| compound | space group | system | functional | remark | magnetic moment [μB per atom] |
|---|---|---|---|---|---|
| silver iridium sulfide (Ag₉Ir₁₃S₂₄) | P3̄1m, no. 162 | - | HSE06 | - | 0.00 |
| ZrTiAs2 | P63mc | - | r2SCAN | - | 0.00 |
| Y₂FePt₉ intermetallic | P4/mmm, no. 123 | - | r2SCAN | - | 0.43 |
| sodium nickel oxide (NaNiO₂) | Pmmn, no. 59 | (010) facet, 6.8 Å slab | HSE06 | doubtful: the run may have ended in a false, metastable or unconverged electronic or spin state | 0.08 |
| MnCo₂Al₄ intermetallic | I4/mmm, no. 139 | - | r2SCAN | - | 0.19 |
| α-NaVO₂ | - | - | r2SCAN+U | - | 0.00 |
| Rb2TaTe3O12 | R-3m | - | r2SCAN | - | 0.00 |
| Ce₂RhIn₈ intermetallic | P4/mmm, no. 123 | - | r2SCAN | - | 0.00 |